Computed values

Compound & Symmetry & Functional & Result \\
\hline
BaAgNiAl5 & C2/m & PET-MAD-S 1.6 (machine-learned potential) & cell volume V 624.2 Å³; number of atoms in the cell 32 \\
MoBeB & P-6m2 & DFT-r2SCAN & cell volume V (Z = 1) 27.81 Å³ \\